Calculated properties

crystal, space group, method, remark, result
zirconium chromium nitride ZrCrN2, No. 123, PBEsol, another spin order may be lower, net moment per formula unit 2.84 μB
neodymium aluminum hydride NdAlH6, No. 166, PBEsol+SOC, other calculations of this phase find no net moment, total magnetic moment per formula unit 2.96 μB
potassium sodium sulfide KNaS, No. 62, HSEsol, -, total magnetization per formula unit 0.00 μB
Co-Fe-In compound Co2FeIn, No. 123, r2SCAN, another spin order may be lower, total spin moment 5.61 μB per formula unit
Na2GeSe3, Cmc21, r2SCAN+rVV10, -, magnetic moment per formula unit 0.00 μB
Sm-Tl compound SmTl3, No. 221, r2SCAN, 4f moments left out, total magnetic moment per formula unit 0.00 μB
Ti2PdCu2, Immm, r2SCAN, -, magnetic moment 0.00 μB/formula unit
Zr2Al3Si, P63/mmc, r2SCAN, -, total magnetic moment per formula unit 0.00 μB
YCuNiS4, Cm, r2SCAN+rVV10, -, magnetic moment 0.00 μB/formula unit
iron cobalt germanide FeCoGe2, No. 4, r2SCAN, -, magnetic moment 0.00 μB/formula unit
zinc tantalum oxide Zn2Ta2O7, No. 12, r2SCAN+rVV10, -, net magnetic moment 0.00 μB/formula unit
Fe3N, P6322, HSE06, -, magnetic moment 9.02 μB/formula unit
thulium rhodium silicide TmRhSi3, No. 129, r2SCAN, 4f moments left out, magnetic moment 0.00 μB/formula unit
InSnSiN3, No. 173, r2SCAN+rVV10, -, magnetic moment 0.00 μB/formula unit
Mn2NI, No. 33, r2SCAN+rVV10, -, net magnetic moment 0.00 μB/formula unit
KV2Br6, P-31m, r2SCAN, another spin order may be lower, net magnetic moment 5.00 μB per formula unit
AgPa3N4S2, No. 119, HSE06, -, total spin moment 0.00 μB per formula unit
La2CoNiO6, R-3, r2SCAN, -, magnetic moment 3.0 μB/formula unit
PbZn7Al16O32, P-43m, r2SCAN, -, magnetic moment 0.00 μB/formula unit
niobium oxide Nb6O13, No. 12, PBEsol, -, magnetic moment 0.00 μB per formula unit
Ti4AgIn, P4/mmm, r2SCAN, the magnetic order is undecided, net magnetic moment 0.09 μB per formula unit
zinc indium telluride ZnIn2Te4, No. 111, r2SCAN+rVV10, -, magnetic moment per formula unit 0.00 μB
CaSn2P2, R-3m, vdW-DF3-opt2, -, total magnetic moment 0.00 μB/formula unit
YMnFeAl2C, No. 47, PBEsol, another spin order may be lower, total magnetic moment 0.78 μB per formula unit
NaMgSnPS, P63mc, r2SCAN+rVV10, -, magnetic moment 0.00 μB per formula unit
yttrium vanadium oxide YV3O9, No. 15, HSE06, -, total spin moment 0.00 μB/formula unit
Fe3PtNi2, Cmmm, PBEsol, another spin order may be lower, net magnetic moment 9.6 μB per formula unit
defect chalcopyrite CdAl2S4, I-4, r2SCANh, -, magnetic moment 0.00 μB/formula unit
thallium lithium manganese hydride Tl2LiMnH6, No. 164, r2SCAN+SOC, another spin order may be lower, total magnetic moment 2.00 μB/formula unit
cesium iron oxide CsFeO2, No. 227, r2SCAN+rVV10, not the ground state, magnetic moment per formula unit 5.0 μB
sodium cobalt fluoride NaCoF6, No. 166, r2SCAN+U, -, total magnetic moment 0.00 μB/formula unit
BaFeCO2, No. 123, PBE, another spin order may be lower, total magnetic moment 1.69 μB/formula unit